Computed values

Rb$_{6}$AuI$_{3}$Br$_{2}$ (C2/m) by r²SCAN+rVV10 -> vib. free energy (50 K) 9 meV atom⁻¹, vib. free energy (100 K) -3 meV atom⁻¹, vib. free energy (200 K) -44 meV atom⁻¹, vib. free energy (298 K) -97 meV atom⁻¹, vib. free energy (600 K) -303 meV atom⁻¹, vib. free energy (1000 K) -638 meV atom⁻¹